Computed values

According to r2SCAN+rVV10, PtHI (Ama2) has a mean electron effective mass of 1.20 electron masses.
According to r2SCAN+rVV10, Cs2KInBi2 (Ibam) has a mean electron effective mass of 0.13 electron masses.
According to DFT (r2SCAN), LiAlOS (Pmc21) has a mean electron effective mass of 0.41 electron masses.
At the DFT (r2SCAN) level, BiSrBaSbO$_{6}$ (F$\bar{4}$3m) shows a mean electron effective mass of 0.35 electron masses.